Q: What does r2SCAN meta-GGA give for CuAg3Au4 in I4/mmm?
A: The per-atom electron population of the occupied Cu(3d) states is 9.8, the occupied Cu 3d band centre relative to E_F is -2.34 eV, the per-atom electron population of the occupied Ag(4d) states is 9.9, the occupied Ag 4d band centre relative to E_F is -4.71 eV, the per-atom electron population of the occupied Au(5d) states is 9.8 and the occupied Au 5d band centre relative to E_F is -4.48 eV.

Task: estimate the r2SCAN meta-GGA result for rhombohedral In2(CN2)3 in R-3c.
Answer: m*_DOS (electrons) 0.93 m₀, effective density of states for electrons at T = 300 K 2.3e+19 cm⁻³, gap to the next-higher conduction band 1.15 eV, hole effective mass 2.9 m₀, density of states effective mass of holes 7.2 m₀ and valence-band effective DOS at 300 K 4.8e+20 cm⁻³

Q: What does r2SCAN meta-GGA give for a silicon substitutional on aluminum paired with the hydrogen interstitial in sapphire (Al2O3)?
A: The ε(0/+2) − E_v is 4.16 eV and the ε(-1/0) − E_v is 5.62 eV.

Q: What does HSE06 hybrid DFT give for orthorhombic BaSrMgAsP in Cmc2_1?
A: The computed energy gap is 1.85 eV.

When AsSe (amorphous) is measured, the optical gap is 2.0 eV (approximate).
Q: What does HSE06 hybrid DFT give for trigonal AsSe in P-3m1?
A: The computed min. direct gap is 0.06 eV and the computed band-gap energy (incl. SOC) is 0.00 eV.

Task: estimate the r2SCAN meta-GGA result for orthorhombic In3VO7 in Cmcm.
Answer: rigidity modulus 69 GPa and elastic modulus (E) 182 GPa

Q: What does r2SCAN meta-GGA give for Y6Fe2In in Immm?
A: The particle elongation (Gibbs–Wulff construction) is 1.1, the flatness of the Wulff polyhedron is 1.01, the relative area of the most exposed facet family in the Wulff construction is 21 %, the area-averaged γ of the equilibrium crystal shape (ECS) is 1.156 J m-2, the formation energy of a 5 nm nanoparticle is 0.102 eV/atom and the ECS sphericity is 0.97.

Q: What does r²SCAN with HSE06's shift give for amorphous Ge26Se40S34 (remark: a learned potential made the glass)?
A: The n (λ = 1550 nm) is 2.299.

Q: What does r²SCAN+rVV10 give for tetragonal Bi2O2Se(103) covered by tetragonal TiAl(110) (remark: this method failed a lab check: work of separation)?
A: The work of separation (WoS) is 2.20 J m-2.

Task: estimate the r²SCAN+U result for triclinic BaLaMnNbO6 in P1 (T = 300 K).
Answer: median mean free path of heat carriers 32 nm, thermal-conductivity-weighted median phonon group velocity 2.9 km/s and median lifetime of heat-carrying phonons 9.9 ps

In experiments on AgAlSe2 (I-42d), the refractive index is 2.47 (chalcopyrite).
Task: estimate the r2SCAN meta-GGA result for chalcopyrite AgAlSe2 in I-42d.
Answer: orientationally averaged refractive index in the long-wavelength limit 2.470

Task: estimate the r²SCAN+SOC result for the (110) surface of Ba3ZnN2O in P4/mmm (5.7 Å film).
Answer: surface energy 0.35 J m-2

Q: What does r2SCAN meta-GGA give for orthorhombic ordered Sn1.5Si1.5C2 in Imm2?
A: The E_f is 0.96 eV/atom.

Q: What does r²SCAN with spin–orbit coupling give for YGaTe3 in Ama2 (remark: The undoped crystal's own electrons and holes change the coefficient by 10 μV/K or more up to 10¹⁸ per cm³ at 600 K and up to 10¹⁹ at 900 K, and the second set's often at heavier doping and lower temperature too. Those values hang on the gap, and on giving electrons and holes the same relaxation time. r2SCAN usually makes a gap too narrow. HSE06 gives these bands a gap of 0.84 eV)?
A: The thermopower S (undoped, a direction, 600 K) is -47 μV/K, the thermopower S (undoped, a direction, 900 K) is -48 μV/K, the b-axis Seebeck coefficient α_b (undoped, T = 300 K) is -371 μV/K, the b-axis Seebeck coefficient α_b (undoped, T = 600 K) is -296 μV/K and the b-axis Seebeck coefficient α_b (undoped, T = 900 K) is -230 μV/K.

Task: estimate the r2SCAN meta-GGA result for orthorhombic SrZnF4 in Cmc2_1 (remark: signs depend on the cell's orientation).
Answer: Pockels tensor component r42 2.71 pm/V, Pockels tensor component r23 1.32 pm/V, Pockels tensor component r33 -0.93 pm/V, Pockels tensor component r13 -0.58 pm/V and Pockels tensor component r51 0.09 pm/V

Q: What does r²SCAN+rVV10 with HSE06 band edges give for the hydrogen interstitial in orthorhombic YMgAlSe4 in Imma?
A: The ε(-1/+1) − E_v is 1.26 eV and the E_c − ε(-1/+1) is 0.14 eV.

Task: estimate the HSE06 hybrid DFT result for a zirconium substitutional on hafnium in amorphous O-Hf-Si-N (18.2 at.% Hf, 18.2 at.% Si and 18.2 at.% N, balance O) (remark: this method failed its lab check in oxides; a learned potential made the glass; the carrier often lies away from the defect).
Answer: σ of ε(+1/0) − E_VBM over sites 0.16 eV

Q: What does r2SCAN meta-GGA give for ScB2 on InAlAs2(001)?
A: The interface energy is 1.33 J m-2.

Task: estimate the r2SCAN meta-GGA result for tetragonal BeS in P4_2/mnm.
Answer: rms atomic displacement of beryllium per Cartesian direction at 0 K 0.067 Å and rms atomic displacement of sulfur per Cartesian direction at 0 K 0.048 Å

Task: estimate the r²SCAN+rVV10 result for monoclinic MnSn2Te4 in C2/m (T = 300 K).
Answer: median mean free path of heat carriers 18 nm, thermal-conductivity-weighted median phonon group velocity 1.5 km/s and median lifetime of heat-carrying phonons 10 ps

Q: What does r2SCAN meta-GGA give for Ni4B3 on InGaAs2(001)?
A: The interface energy is 1.30 J m-2.

Task: estimate the HSE06 hybrid DFT result for monoclinic TlAl15As16S48 in Cm.
Answer: computed energy gap 1.74 eV

Q: What does r2SCAN meta-GGA give for SrMgCuGa2 in Imm2?
A: The Sr-site V_zz is 3.85 ×10²¹ V/m², the η of the EFG at Sr is 0.27, the abs(C_Q) for Sr is 28.4 MHz, the highest NQR transition frequency for Sr is 4.70 MHz, the Mg-site V_zz is -0.26 ×10²¹ V/m² and the η of the EFG at Mg is 0.42.

Task: estimate the r2SCAN meta-GGA result for triclinic Sr3Al3N5 in P-1 (T = 300 K).
Answer: 50% thermal conductivity accumulation frequency 55 cm-1 and 90% thermal conductivity accumulation frequency 274 cm-1

Task: estimate the G0W0 with spin-orbit coupling result for SrSn2Br6 in C2/m.
Answer: computed energy gap 4.24 eV

Task: estimate the HSE06 hybrid DFT result for O on N's site in Ca3Ga2N4 in C2/c (site 8f at 0.16 0.08 0.57).
Answer: ε(-1/+1) − E_v 2.94 eV and E_c − ε(-1/+1) 0.24 eV

Task: estimate the r²SCAN shifted to the HSE06 gap result for In7GeIrO8 in F-43m.
Answer: direct absorption coefficient at 589 nm 6.7 per μm and maximum theoretical PV efficiency for a 0.5-micrometer-thick absorber (direct absorption only) 30.1 %

Q: What does r2SCAN meta-GGA give for hexagonal TlNpO2(CO3) in P6_3/mmc?
A: The computed min. direct gap is 1.79 eV and the computed band-gap energy (incl. SOC) is 1.64 eV.

Q: What does r²SCAN+rVV10 give for rhombohedral MgTe in R-3m (T = 600 K)?
A: The percentage ratio of third-order to harmonic forces under classical thermal sampling is 30, the Γ_4ph as a percentage of Γ_total for heat-carrying phonons is 22 and the wave-like tunneling share of κ_L in percent is 2.

Q: What does Stillinger-Weber (force field) give for monoclinic Cd3ZnSe3Te in Pm (-2.4% equibiaxial strain in (010))?
A: The lowest optical phonon frequency at Γ (imaginary shown as negative) is 68.32 cm-1.

Task: estimate the r2SCAN meta-GGA result for Ta2CrCo in Fm-3m (on the lattice of Ta2CrRu).
Answer: lowest optical phonon frequency at Γ (imaginary shown as negative) 148.3 cm-1

Task: estimate the r²SCAN+rVV10 result for tetragonal InGaSb2(100) [zincblende (110)] covered by trigonal Se(10-10).
Answer: work of separation (WoS) 0.326 J m-2, closest atomic contact across the interface 2.69 Å and interfacial dipole energy 0.195 eV